First-principles data

Q: What does r²SCAN give for Sc₂Gd₂Ge₂O (I4/mmm)?
A: The mean atoms-in-molecules (AIM) charge on Gd is 1.40 e, the mean atoms-in-molecules (AIM) charge on Sc is 1.54 e, the mean atoms-in-molecules (AIM) charge on Ge is -2.19 e and the mean atoms-in-molecules (AIM) charge on O is -1.49 e.

Q: What does r²SCAN give for AgCa₂SbS₄ (Fmm2)?
A: The mean atoms-in-molecules (AIM) charge on Ag is 0.45 e, the mean atoms-in-molecules (AIM) charge on Ca is 1.53 e, the mean atoms-in-molecules (AIM) charge on Sb is 1.22 e and the mean atoms-in-molecules (AIM) charge on S is -1.18 e.

Task: estimate the r²SCAN result for W4Mo3Cr (P4/mmm).
Answer: mean atoms-in-molecules (AIM) charge on W -0.10 e, mean atoms-in-molecules (AIM) charge on Mo 0.04 e and mean atoms-in-molecules (AIM) charge on Cr 0.28 e

Task: estimate the r2SCAN+rVV10 result for C22H18O6 (C2).
Answer: mean atoms-in-molecules (AIM) charge on C 0.26 e, mean atoms-in-molecules (AIM) charge on H 0.07 e and mean atoms-in-molecules (AIM) charge on O -1.18 e

Q: What does r²SCAN give for Ru₄VTi₅ (P4/mmm)?
A: The mean atoms-in-molecules (AIM) charge on Ti is 1.33 e, the mean atoms-in-molecules (AIM) charge on V is -0.48 e and the mean atoms-in-molecules (AIM) charge on Ru is -1.54 e.

Q: What does r2SCAN+rVV10 give for InNi₂Te₃ (P3̄m1)?
A: The mean atoms-in-molecules (AIM) charge on Ni is -0.05 e, the mean atoms-in-molecules (AIM) charge on In is 0.55 e and the mean atoms-in-molecules (AIM) charge on Te is -0.15 e.

Task: estimate the r²SCAN result for Sn₅Ni₂La₄ (C2/m).
Answer: mean atoms-in-molecules (AIM) charge on La 1.36 e, mean atoms-in-molecules (AIM) charge on Ni -0.60 e and mean atoms-in-molecules (AIM) charge on Sn -0.84 e

Q: What does r²SCAN give for Al₈Mn₄Dy (I4/mmm)?
A: The mean atoms-in-molecules (AIM) charge on Dy is 1.44 e, the mean atoms-in-molecules (AIM) charge on Mn is -1.19 e and the mean atoms-in-molecules (AIM) charge on Al is 0.42 e.

Task: estimate the r²SCAN result for Zn5Ga (P-62m).
Answer: mean atoms-in-molecules (AIM) charge on Zn 0.02 e and mean atoms-in-molecules (AIM) charge on Ga -0.11 e

Task: estimate the r²SCAN result for TlY(AsO4)2 (I-4m2).
Answer: mean atoms-in-molecules (AIM) charge on Tl 1.84 e, mean atoms-in-molecules (AIM) charge on Y 2.34 e, mean atoms-in-molecules (AIM) charge on As 2.82 e and mean atoms-in-molecules (AIM) charge on O -1.23 e

Task: estimate the r²SCAN result for SnGaMn (I4/mmm).
Answer: mean atoms-in-molecules (AIM) charge on Mn 0.37 e, mean atoms-in-molecules (AIM) charge on Ga -0.23 e and mean atoms-in-molecules (AIM) charge on Sn -0.14 e

Q: What does r²SCAN give for Ag4Au5 (I4/mmm)?
A: The mean atoms-in-molecules (AIM) charge on Ag is 0.15 e and the mean atoms-in-molecules (AIM) charge on Au is -0.12 e.

Task: estimate the r2SCAN+rVV10 result for C₈H₂₄Cl₂N₂O (C2/c).
Answer: mean atoms-in-molecules (AIM) charge on C 0.09 e, mean atoms-in-molecules (AIM) charge on H 0.18 e, mean atoms-in-molecules (AIM) charge on O -1.25 e, mean atoms-in-molecules (AIM) charge on N -1.15 e and mean atoms-in-molecules (AIM) charge on Cl -0.77 e

Q: What does r²SCAN give for Ca9CdO10 (C2/m)?
A: The mean atoms-in-molecules (AIM) charge on Ca is 1.53 e, the mean atoms-in-molecules (AIM) charge on Cd is 1.16 e and the mean atoms-in-molecules (AIM) charge on O is -1.49 e.

Q: What does r²SCAN give for AgPt₄Ca₂Si₃ (P4̄m2)?
A: The mean atoms-in-molecules (AIM) charge on Ca is 1.46 e, the mean atoms-in-molecules (AIM) charge on Pt is -1.41 e, the mean atoms-in-molecules (AIM) charge on Ag is -0.04 e and the mean atoms-in-molecules (AIM) charge on Si is 0.92 e.

Task: estimate the r²SCAN result for NbMgSc₂C (P4/mmm).
Answer: mean atoms-in-molecules (AIM) charge on Sc 1.39 e, mean atoms-in-molecules (AIM) charge on Mg 0.59 e, mean atoms-in-molecules (AIM) charge on Nb -1.03 e and mean atoms-in-molecules (AIM) charge on C -2.33 e

Q: What does r²SCAN give for Zn₂Cu₅Mg (P4/mmm)?
A: The mean atoms-in-molecules (AIM) charge on Mg is 1.58 e, the mean atoms-in-molecules (AIM) charge on Cu is -0.31 e and the mean atoms-in-molecules (AIM) charge on Zn is -0.01 e.

Q: What does r²SCAN give for Pt₆RhNi₂La₃ (R3̄m)?
A: The mean atoms-in-molecules (AIM) charge on La is 1.57 e, the mean atoms-in-molecules (AIM) charge on Ni is 0.14 e, the mean atoms-in-molecules (AIM) charge on Rh is -0.48 e and the mean atoms-in-molecules (AIM) charge on Pt is -0.75 e.

Q: What does r2SCAN+rVV10 give for C2H8Li2N8O8 (C2/c)?
A: The mean atoms-in-molecules (AIM) charge on Li is 0.91 e, the mean atoms-in-molecules (AIM) charge on C is 1.55 e, the mean atoms-in-molecules (AIM) charge on O is -0.93 e, the mean atoms-in-molecules (AIM) charge on N is -0.31 e and the mean atoms-in-molecules (AIM) charge on H is 0.62 e.

Q: What does r²SCAN give for HfSc₄As₅ (Immm)?
A: The mean atoms-in-molecules (AIM) charge on Sc is 1.66 e, the mean atoms-in-molecules (AIM) charge on Hf is 1.83 e and the mean atoms-in-molecules (AIM) charge on As is -1.69 e.

Task: estimate the r2SCAN+rVV10 result for Sn3TeSe6 (P21/m).
Answer: mean atoms-in-molecules (AIM) charge on Sn 1.07 e, mean atoms-in-molecules (AIM) charge on Te 0.87 e and mean atoms-in-molecules (AIM) charge on Se -0.68 e

Q: What does r²SCAN give for Ga₈Co₄Sc (I4/mmm)?
A: The mean atoms-in-molecules (AIM) charge on Sc is 1.55 e, the mean atoms-in-molecules (AIM) charge on Co is -0.40 e and the mean atoms-in-molecules (AIM) charge on Ga is 0.01 e.

Task: estimate the r²SCAN result for Sn₅Ga₂In₅ (C2/m).
Answer: mean atoms-in-molecules (AIM) charge on In 0.13 e, mean atoms-in-molecules (AIM) charge on Ga -0.11 e and mean atoms-in-molecules (AIM) charge on Sn -0.09 e

Task: estimate the r²SCAN result for In₅Co₂Ti₂Zr₂ (P2/m).
Answer: mean atoms-in-molecules (AIM) charge on Zr 1.34 e, mean atoms-in-molecules (AIM) charge on Ti 1.18 e, mean atoms-in-molecules (AIM) charge on Co -1.30 e and mean atoms-in-molecules (AIM) charge on In -0.49 e